Simulation summary

Compound  Space group  Functional  Result
La$_{2}$GaN$_{3}$  #15  PET-OMat-S (machine-learned potential)  conventional cell volume 757.5 Å³; number of atoms in the cell 48
A15 V$_{3}$Sn  -  r2SCAN meta-GGA  volume of the conventional unit cell (8 atoms) 120.2 Å³
hexagonal CuS  -  optB86b-vdW  cell volume V (Z = 6) 203.0 Å³
Li3GaIn2O6  C2/m  MACE-MPA-0 (machine-learned potential)  cell volume V 255.6 Å³; number of formula units Z 2; volume per atom 10.65 Å³
Ba$_{7}$BiSe$_{5}$  #63  r²SCAN+rVV10  unit-cell volume 2020 Å³; number of atoms in the cell 52
TaNbN$_{2}$  #156  revPBE  volume of the conventional unit cell 53.36 Å³; number of atoms in the cell 4
Ba$_{3}$GeSi$_{2}$O$_{9}$  #38  r2SCAN meta-GGA  unit cell volume (30 atoms) 517.5 Å³; volume per atom 17.25 Å³
Co$_{2}$N  #136  r2SCAN meta-GGA  cell volume (Z = 2) 54.29 Å³
TlFe$_{4}$Te$_{5}$  #25  r2SCAN meta-GGA  cell volume V 256.4 Å³; number of atoms in the cell 10
TcPt$_{3}$O$_{6}$  #65  HSE06 hybrid DFT  unit cell volume (Z = 2) 222.7 Å³
IrRu3  P63/mmc  HSE06 hybrid DFT  unit cell volume 107.0 Å³; number of formula units Z 2
CaCu$_{2}$Se$_{2}$  #164  DFT (PBEsol)  unit cell volume 95.11 Å³; number of formula units Z 1
Ru7B3  P63mc  r2SCAN meta-GGA  cell volume 226.8 Å³; number of atoms in the cell 20; volume per atom 11.34 Å³
A15 V$_{3}$Ge  -  DFT (PBEsol)  unit cell volume 104.1 Å³; number of atoms in the cell 8; volume per atom 13.01 Å³
Ti$_{3}$Rh$_{6}$In$_{2}$Sn  #71  r2SCAN meta-GGA  conventional cell volume (24 atoms) 371.7 Å³
TeSe  P1  DFT (PBEsol)  unit-cell volume 164.7 Å³; number of formula units Z 3
Nd$_{2}$Fe$_{14}$Ga$_{3}$C$_{2}$  #12  DFT (PBE)  volume of the unit cell (Z = 2) 550.6 Å³
MnPC  #25  MACE-MPA-0 (machine-learned potential)  unit cell volume 60.04 Å³; number of atoms in the cell 6
ScTiAl$_{6}$  #187  r2SCAN meta-GGA  unit cell volume (Z = 1) 130.6 Å³
Ag₂ZnTiTe₄  I4̄, No. 82  N12  volume of the unit cell 482.9 Å³; number of atoms in the cell 16
Be$_{2}$Si$_{2}$PBi$_{3}$  #5  PET-OMat-S (machine-learned potential)  volume of the unit cell (16 atoms) 395.3 Å³; volume per atom 24.71 Å³
CsKAu2  P4/mmm  PET-OMat-S (machine-learned potential)  unit cell volume 146.4 Å³; number of atoms in the cell 4
Mg$_{4}$La$_{2}$PtAg  #38  DFT-LDA  volume of the unit cell 365.2 Å³; number of formula units Z 2
AlIn$_{2}$Si$_{3}$C$_{3}$N$_{3}$  #157  r2SCAN meta-GGA  conventional cell volume 141.8 Å³; number of atoms in the cell 12; volume per atom 11.82 Å³
V$_{2}$CN  #123  DFT (PBE)  conventional cell volume (Z = 1) 35.42 Å³
TiSe5  Cmcm  r²SCAN+D3(BJ)  unit cell volume 579.3 Å³; number of formula units Z 4
PbMgF4  Cmc21  r2SCAN meta-GGA  unit cell volume 324.7 Å³; number of atoms in the cell 24
anatase (TiO$_{2}$)  -  GFN1-xTB (tight binding)  conventional cell volume 122.1 Å³; number of atoms in the cell 12
Hg$_{3}$BeTe$_{4}$  #121  r2SCAN meta-GGA  unit cell volume 506.4 Å³; number of formula units Z 2
Al$_{5}$P$_{4}$As  #160  GFN1-xTB (tight binding)  cell volume V (hexagonal axes, 30 atoms) 644.2 Å³; volume per atom 21.47 Å³
Cu$_{5}$Sn$_{2}$Te$_{7}$  #5  r²SCAN+rVV10  cell volume 771.7 Å³; number of formula units Z 2; volume per atom 27.56 Å³
HfGeTi2O8  P2  MACE-MPA-0 (machine-learned potential)  volume of the unit cell 145.9 Å³; number of formula units Z 1